{"compound": "C13H14Cl2N2Pb(001) surface", "space_group": "P2_1/m", "system": "terminated by 2 H over 2 H and Cl, from the bulk band edges", "method": "HSE", "conduction band minimum below the vacuum level [eV]": 2.01}
{"compound": "K2Se2O7", "space_group": "C2/c", "method": "r2SCAN shifted to the HSE06 gap", "long-wavelength limit of the optical refractive index n∞": 1.65, "electronic dielectric constant": 2.71, "589 nm refractive index": 1.67, "long-wavelength birefringence": 0.018, "Δn(589 nm)": 0.018, "νd": 47}
{"compound": "CsLi2Br3", "space_group": "P-4m2", "method": "SevenNet-0 (machine-learned potential)", "elastic tensor component C44 [GPa]": 9.63, "ν_VRH": 0.279, "polycrystalline longitudinal sound velocity [km s⁻¹]": 2.777, "transverse sound velocity vt of the polycrystalline aggregate [km s⁻¹]": 1.538, "θD from the mean sound velocity [K]": 161.6}
{"compound": "Ba2LaMoO6", "space_group": "C2/m", "method": "r2SCAN+U", "magnitude of CQ(La) [MHz]": 34.5, "position of the highest-frequency peak in the lanthanum NQR spectrum [MHz]": 6.90, "Vzz at the Mo nucleus [×10²¹ V/m²]": 5.74, "EFG asymmetry parameter η at the Mo site": 0.15, "magnitude of CQ(Mo) [MHz]": 3.05, "position of the highest-frequency peak in the molybdenum NQR spectrum [MHz]": 0.912}